1. La3O4 (#164): DFT-r2SCAN density 6.41 g/cm³, energy above competing phases 8 meV/atom, cohesive energy 6.81 eV/atom, states at Fermi level 0.06 per eV per atom
2. Cr3BO6 (#62): DFT-r2SCAN density 4.77 g/cm³, energy above competing phases 20 meV/atom, cohesive energy 5.83 eV/atom